Simulation summary

BP, doped with 10^19.6 cm⁻³ Be, grown at 1100 °C with anion share 0.5 and 10^−1 bar of hydrogen, annealed at 700 °C
functional: HSE (25% exact exchange, 33% in cubic BN)
acceptor level: 0.0820 eV

Cu2O doped to 10^18.5 atoms/cm³ with sodium and to 10^20.5 atoms/cm³ with silver (grown at 950 °C, anion share 1)
functional: our DFT code (r²SCAN)
acceptor level: 0.145 eV
log10 of the compensating charge per cm³: 16.55

solid solution of 50 mol% CuGaSe2 in CuGaS2, Li-doped at a level of 10^19 cm⁻³, after growth at 600 °C with anion share 1 and Cu share 1
functional: VASP (PBEsol with hybrid band edges)
acceptor level: 0.0630 eV

SnO2, doped with 10^17 cm⁻³ Al, grown at 1100 °C with anion share 1
functional: HSE (33% exact exchange) with charged-cell correction
acceptor level: 1.19 eV